Computed values

When Fe2WO6 [P4_2/mnm] is calculated with r²SCAN+U, the theoretical density is 6.73 g/cm3 and the energy above the convex hull of competing phases is 13 meV atom⁻¹. We ran r2SCAN meta-GGA on WBe2 [Fd-3m] and found that its theoretical density is 10.77 g/cm3, its energy above the convex hull of competing phases is -101 meV atom⁻¹, its cohesive energy per atom is 5.51 eV atom⁻¹ and its Fermi-level density of states is 0.10 per eV per atom. As measured, WBe2 (P63/mmc) has a density of 10.744 g/cm³ (X-ray density).